According to HSE06, the silver manganese fluoride AgMnF3 (I4/mcm, #140) has a total magnetic moment per atom of 0.00 Bohr magnetons per atom.
According to r2SCAN+D4, YCF<sub>2</sub> (No. 166) has a total magnetic moment per atom of 0.00 Bohr magnetons per atom.
At the r²SCAN level, FeGdSi<sub>2</sub> (No. 63) shows a total magnetic moment per atom of 0.00 Bohr magnetons per atom.
At the r2SCAN+rVV10 level, WSb<sub>2</sub>O<sub>6</sub> (No. 7) shows a total magnetic moment per atom of 0.00 Bohr magnetons per atom.
According to r²SCAN, cubic perovskite TaKO<sub>3</sub> has a total magnetic moment per atom of 0.00 Bohr magnetons per atom.
At the r²SCAN level, SnSiTe<sub>5</sub> (No. 82) shows a total magnetic moment per atom of 0.00 Bohr magnetons per atom.
At the r²SCAN level, In<sub>2</sub>Ba<sub>3</sub>O<sub>6</sub> (No. 139) shows a total magnetic moment per atom of 0.00 Bohr magnetons per atom.
At the r²SCAN level, RhMo<sub>11</sub> (No. 71) (remark: the magnetic order is undecided) shows a total magnetic moment per atom of 0.02 Bohr magnetons per atom.